Computed values

Calculations on Cu$_3$AsO$_4$ (P$\bar{4}$3m, cubic) with r2SCAN yield an O 2p PDOS per atom integrated over occupied states of 5.0 and a centroid of the occupied O 2p PDOS (E$_F$ = 0) of -6.29 eV.
With r2SCAN, we obtain for DyCu2Ge2 (I4/mmm, tetragonal) a Dy 5d PDOS per atom integrated over occupied states of 2.3, a centroid of the occupied Dy 5d PDOS (E$_F$ = 0) of -2.97 eV, a Cu 3d PDOS per atom integrated over occupied states of 9.7, a centroid of the occupied Cu 3d PDOS (E$_F$ = 0) of -3.67 eV, a Ge 4s PDOS per atom integrated over occupied states of 1.4 and a centroid of the occupied Ge 4s PDOS (E$_F$ = 0) of -9.47 eV.
Calculations on Ag$_2$Sc$_2$PuS$_6$ (C2/m, monoclinic) with r2SCAN yield an Ag 4d PDOS per atom integrated over occupied states of 9.8, an Ag 4d-band center vs. VBM (occupied states) of -3.21 eV, a Sc 3d PDOS per atom integrated over occupied states of 1.6, a Pu 6d PDOS per atom integrated over occupied states of 2.5, a Pu 5f PDOS per atom integrated over occupied states of 5.1 and a Pu 5f-band center vs. VBM (occupied states) of -1.25 eV.
Calculations on LiSbOS (Pca2$_1$, orthorhombic) with r2SCAN+rVV10 yield a Sb 5s PDOS per atom integrated over occupied states of 1.6, a Sb 5s-band center vs. VBM (occupied states) of -7.18 eV, a Sb 5p PDOS per atom integrated over occupied states of 1.9, a Sb 5p-band center vs. VBM (occupied states) of -3.32 eV, an O 2p PDOS per atom integrated over occupied states of 5.2 and an O 2p-band center vs. VBM (occupied states) of -2.70 eV.
With r2SCAN, we obtain for Y$_2$TiInN (P4/mmm, tetragonal) an Y 4d PDOS per atom integrated over occupied states of 2.0, a centroid of the occupied Y 4d PDOS (E$_F$ = 0) of -2.29 eV, a Ti 3d PDOS per atom integrated over occupied states of 2.6, a centroid of the occupied Ti 3d PDOS (E$_F$ = 0) of -1.73 eV, an In 5s PDOS per atom integrated over occupied states of 1.1 and a centroid of the occupied In 5s PDOS (E$_F$ = 0) of -6.00 eV.
Calculations on SrAuZn2Si (Imm2) with r2SCAN yield an Au 5d PDOS per atom integrated over occupied states of 9.7, a centroid of the occupied Au 5d PDOS (E$_F$ = 0) of -5.05 eV, a Zn 3d PDOS per atom integrated over occupied states of 10, a centroid of the occupied Zn 3d PDOS (E$_F$ = 0) of -7.50 eV, a Si 3p PDOS per atom integrated over occupied states of 3.9 and a centroid of the occupied Si 3p PDOS (E$_F$ = 0) of -2.85 eV.
With r2SCAN+U+rVV10, we obtain for molybdenum(IV) bromide (MoBr$_4$) (Cmc2$_1$, orthorhombic) a Mo 4d PDOS per atom integrated over occupied states of 4.6, a Mo 4d-band center vs. VBM (occupied states) of -3.37 eV, a Br 4p PDOS per atom integrated over occupied states of 5.2 and a Br 4p-band center vs. VBM (occupied states) of -2.35 eV.
With r2SCAN, we obtain for GdOs$_2$GeSi (I4mm, tetragonal) a Ge 4s PDOS per atom integrated over occupied states of 1.3, a centroid of the occupied Ge 4s PDOS (E$_F$ = 0) of -9.69 eV, a Ge 4p PDOS per atom integrated over occupied states of 2.9, a centroid of the occupied Ge 4p PDOS (E$_F$ = 0) of -3.94 eV, a Si 3p PDOS per atom integrated over occupied states of 2.8 and a centroid of the occupied Si 3p PDOS (E$_F$ = 0) of -4.03 eV.